First-principles data

| Formula | Symmetry | Method | Result |
|---|---|---|---|
| ZnRh2Pt | I4/mmm | DFT-PBEsol | unit cell volume 110.3 Å³; number of formula units Z 2 |
| Rb2Mo9S11 | R-3c | DFT-r2SCAN | cell volume (hexagonal axes) 2777 Å³; number of atoms in the cell 132 |
| Ag4AuSbTe4 | Cmc21 | r²SCAN+rVV10 | unit cell volume (40 atoms) 1072 Å³ |
| Sc6In2O | Fm-3m | SevenNet-l3i5 (machine-learned potential) | cell volume V (Z = 4) 728.3 Å³; volume per atom 20.23 Å³ |
| RbZn2PS | I4mm | DFT-r2SCAN | unit cell volume (Z = 2) 228.1 Å³; volume per atom 22.81 Å³ |
| KBiSn2O6 | Pmm2 | DFT-PBE | cell volume V (Z = 1) 141.5 Å³ |
| BaGeAs2O8 | C2/m | DFT-HSE06 | cell volume V 340.6 Å³; number of formula units Z 2 |
| TaVO5 | P4/nmm | DFT-PBE | unit cell volume (Z = 2) 189.3 Å³ |
| CaCdO2 | I41/amd | DFT-r2SCAN | cell volume 213.4 Å³; number of atoms in the cell 16 |
| PdCl2 | Pa-3 | DFT-PBEsol | volume of the conventional unit cell (Z = 4) 222.2 Å³ |
| Ba2Ag2ZnO2S2 | I4/mmm | SevenNet-0+D3(BJ) (machine-learned potential) | cell volume V 335.2 Å³; number of atoms in the cell 18 |
| SrSiP2 | I-42d | r²SCAN+rVV10 | unit cell volume 363.0 Å³; number of formula units Z 4 |
| Zr5As4 | P63/mcm | DFT-PBEsol | volume of the unit cell 329.8 Å³; number of formula units Z 2 |
| ScGa3O3 | C2/m | DFT-r2SCAN | cell volume (Z = 4) 399.8 Å³ |
| Y2Fe2Co15 | R-3m | DFT-r2SCAN | unit-cell volume (hexagonal axes, Z = 3) 723.9 Å³ |
| Rb5Ca2As3 | I4/mmm | AM05 | unit-cell volume 724.6 Å³; number of atoms in the cell 20 |